Calculated properties

Crystal & Space group & Method & Result \\
\hline
Hg2SICl & C2/m & r²SCAN+rVV10 & calculated E_gap 1.46 eV \\
Fe₃Mg₄Yb₄H₂₂ & P4̄3m & r2SCAN meta-GGA & Yb 5d PDOS per atom integrated over occupied states 1.8; Yb 5d-band center vs. EF (occupied states) -5.60 eV; Yb 4f PDOS per atom integrated over occupied states 13.8; Yb 4f-band center vs. EF (occupied states) -0.17 eV; Fe 3d PDOS per atom integrated over occupied states 7.2; Fe 3d-band center vs. EF (occupied states) -2.83 eV \\